First-principles data

Compound; Symmetry; Theory; Energy above the hull (EAH) [meV atom⁻¹]; Crystal binding energy relative to isolated atoms [eV/atom]; D(E_F) [per eV per atom]; Sommerfeld constant without mass enhancement [mJ/(mol K²)]; Density ρ [g/cm^3]; SOC-corrected formation energy [eV/atom]
Ag1 Ca1 Sc1 Sn1; F-43m; r2SCAN meta-GGA; 104; 3.55; 0.53; 4.96; 5.50; -0.493